| Compound | Space group | Method | Remark | Result |
|---|---|---|---|---|
| monoclinic AgInSeS | Cc, monoclinic | HSE06 + spin-orbit coupling | - | electrical conductivity per relaxation time σ/τ of the undoped material in its most conductive direction at 900 K 0.0027 ×10¹⁸ per Ω m s; undoped electrical conductivity normalised by relaxation time τ (second principal axis, 900 K) 0.0027 ×10¹⁸ per Ω m s; undoped σ/τ along the least conducting axis at 900 K 0.0024 ×10¹⁸ per Ω m s |
| tetragonal La3WN5 | I4/mcm, tetragonal | HSE06 + spin-orbit coupling | - | intrinsic σ/τ at 900 K 0.0012 ×10¹⁸ per Ω m s |
| orthorhombic Sr2ZnSbP | Cmc2_1, orthorhombic | r2SCAN + spin-orbit coupling | The undoped crystal's own electrons and holes change the coefficient by 10 μV/K or more up to 10¹⁸ per cm³ at 600 K and up to 10¹⁹ at 900 K, and the second set's often at heavier doping and lower temperature too. Those values hang on the gap, and on giving electrons and holes the same relaxation time. r2SCAN usually makes a gap too narrow. HSE06 gives these bands a gap of 0.62 eV | σaa/τ at zero doping and T = 300 K 0.0038 ×10¹⁸ per Ω m s; σaa/τ at zero doping and T = 600 K 0.29 ×10¹⁸ per Ω m s; σaa/τ at zero doping and T = 900 K 1.5 ×10¹⁸ per Ω m s; ratio of b-axis electrical conductivity to relaxation time at room temperature without doping 0.00073 ×10¹⁸ per Ω m s; ratio of b-axis electrical conductivity to relaxation time at 600 K without doping 0.052 ×10¹⁸ per Ω m s; ratio of b-axis electrical conductivity to relaxation time at 900 K without doping 0.25 ×10¹⁸ per Ω m s |
| triclinic BOS | P1, triclinic | r2SCAN + spin-orbit coupling | The undoped crystal's own electrons and holes change the coefficient by 10 μV/K or more up to 10¹⁸ per cm³ at 900 K, and the second set's often at heavier doping and lower temperature too. Those values hang on the gap, and on giving electrons and holes the same relaxation time. r2SCAN usually makes a gap too narrow. HSE06 gives these bands a gap of 2.17 eV | electrical conductivity per relaxation time σ/τ of the undoped material in its most conductive direction at 900 K 0.012 ×10¹⁸ per Ω m s; undoped electrical conductivity normalised by relaxation time τ (second principal axis, 900 K) 0.0016 ×10¹⁸ per Ω m s; undoped σ/τ along the least conducting axis at 900 K 0.00057 ×10¹⁸ per Ω m s |
| Bi2Se3 | P21/m | HSE06 + spin-orbit coupling | - | intrinsic σ/τ at 600 K 0.018 ×10¹⁸ per Ω m s; intrinsic σ/τ at 900 K 0.23 ×10¹⁸ per Ω m s |
| orthorhombic YPtGe2 | Immm, orthorhombic | r2SCAN + spin-orbit coupling | The undoped crystal's own electrons and holes change the coefficient by 10 μV/K or more up to 10²¹ per cm³ at 300 K, up to 10²¹ at 600 K and up to 10²¹ at 900 K, and the second set's often at heavier doping and lower temperature too. Those values hang on the overlap, and on giving electrons and holes the same relaxation time. HSE06 gives these bands no gap | σaa/τ at zero doping and T = 300 K 310 ×10¹⁸ per Ω m s; σaa/τ at zero doping and T = 600 K 310 ×10¹⁸ per Ω m s; σaa/τ at zero doping and T = 900 K 320 ×10¹⁸ per Ω m s; ratio of b-axis electrical conductivity to relaxation time at room temperature without doping 90 ×10¹⁸ per Ω m s; ratio of b-axis electrical conductivity to relaxation time at 600 K without doping 89 ×10¹⁸ per Ω m s; ratio of b-axis electrical conductivity to relaxation time at 900 K without doping 91 ×10¹⁸ per Ω m s |
| SrMg5Bi4 | P-3m1 | HSE06 + spin-orbit coupling | - | intrinsic σ/τ at room temperature 1.4 ×10¹⁸ per Ω m s; intrinsic σ/τ at 600 K 4.3 ×10¹⁸ per Ω m s; intrinsic σ/τ at 900 K 8.1 ×10¹⁸ per Ω m s |
| hexagonal BaTaSe3 | P6_3/mmc, hexagonal | r2SCAN + spin-orbit coupling | The undoped crystal's own electrons and holes change the coefficient by 10 μV/K or more up to 10²¹ per cm³ at 300 K, up to 10²¹ at 600 K and up to 10²¹ at 900 K, and the second set's often at heavier doping and lower temperature too. Those values, of which some even have their sign reversed, hang on the overlap, and on giving electrons and holes the same relaxation time. r2SCAN can close a real gap | intrinsic σ/τ at room temperature 98 ×10¹⁸ per Ω m s; intrinsic σ/τ at 600 K 95 ×10¹⁸ per Ω m s; intrinsic σ/τ at 900 K 93 ×10¹⁸ per Ω m s |